DFT results

| Compound | Symmetry | Functional | Result |
|---|---|---|---|
| Ag3AsSe4 | P-43m | AM05 | unit-cell volume (Z = 1) 211.3 Å³ |
| ZnSrBaF6 | Imm2 | PBEsol | cell volume V (18 atoms) 270.9 Å³ |
| α-mercury(I) molybdate | - | r²SCAN+rVV10 | unit cell volume 450.5 Å³; number of formula units Z 4 |
| VMnCoGa | F-43m | PBE | cell volume V 189.8 Å³; number of formula units Z 4 |
| InAu2 | Pnma | r2SCAN | conventional cell volume 234.1 Å³; number of formula units Z 4 |
| AlGaIn2S6 | P-6m2 | PBEsol | volume of the conventional unit cell (10 atoms) 206.6 Å³ |
| AlRh4Nb | F-43m | MS-PBEl | volume of the unit cell (24 atoms) 364.3 Å³ |
| rock-salt lutetium monoselenide | - | PET-OMat-S (machine-learned potential) | unit cell volume 179.1 Å³; number of atoms in the cell 8 |
| ordered chalcopyrite zinc tin diphosphide | - | r²SCAN+rVV10 | unit cell volume (16 atoms) 357.8 Å³ |
| Ni3CoSi4 | R3 | r2SCAN | volume of the conventional unit cell (hexagonal axes, Z = 3) 261.6 Å³ |
| In2Cu2Te3S | C2 | LDA | unit-cell volume 417.6 Å³; number of formula units Z 2 |
| Al2HgAgO4 | P-6m2 | LDA | volume of the unit cell 89.89 Å³; number of formula units Z 1; volume per atom 11.24 Å³ |
| CuPtBaGe2 | I-4m2 | HSE06 | unit cell volume 212.5 Å³; number of formula units Z 2 |
| caesium nickel chloride | P63/mmc | PBEsol | unit cell volume 254.5 Å³; number of formula units Z 2; volume per atom 25.45 Å³ |
| GeTc2O6 | P-31m | r2SCAN | cell volume V (Z = 1) 89.01 Å³ |
| trilithium arsenide | P63/mmc | LDA | conventional cell volume (8 atoms) 121.3 Å³; volume per atom 15.17 Å³ |
| MoLiF4 | P-1 | r2SCAN | cell volume V 132.8 Å³; number of atoms in the cell 12 |
| NiCoLaCa | Amm2 | r2SCAN | unit cell volume (Z = 2) 177.9 Å³ |
| L21 InCu2Sc | - | PBE | unit cell volume (16 atoms) 265.8 Å³ |
| TcCaF6 | R-3 | WC | unit cell volume (hexagonal axes, Z = 3) 427.8 Å³; volume per atom 17.83 Å³ |
| TaAlCaO5 | C2/c | r2SCAN | unit-cell volume (32 atoms) 402.9 Å³ |
| barium tritelluride | P-421m | r²SCAN+rVV10 | unit cell volume 281.4 Å³; number of atoms in the cell 8; volume per atom 35.18 Å³ |
| PoCl4 | I41/amd | r²SCAN+rVV10 | cell volume 508.4 Å³; number of formula units Z 4 |
| In2BAlSb4 | P-4m2 | PBE | unit cell volume 238.8 Å³; number of formula units Z 1 |
| TaSi4C5 | P3m1 | PBEsol | unit cell volume 111.1 Å³; number of atoms in the cell 10 |
| CaMn2O4 | Pbcm | SCAN | unit cell volume (Z = 4) 301.8 Å³ |
| InTcTi2 | P4/mmm | r2SCAN | cell volume (4 atoms) 67.24 Å³ |
| Nb2CoIrSi2 | P-4m2 | r2SCAN | cell volume V (Z = 2) 191.9 Å³ |
| Tl2Pd3PtSe6 | R-3m | r2SCAN | conventional cell volume (hexagonal axes, 36 atoms) 873.4 Å³ |
| Ba3Pd7In2 | R-3m | r2SCAN | unit cell volume (hexagonal axes) 789.1 Å³; number of formula units Z 3 |
| TaW3 | Pm-3n | r2SCAN | unit cell volume (Z = 2) 133.4 Å³ |
| ordered Ga0.5Al0.5As | P3m1 | PET-OMAD-S (machine-learned potential) | volume of the unit cell 91.32 Å³; number of atoms in the cell 4 |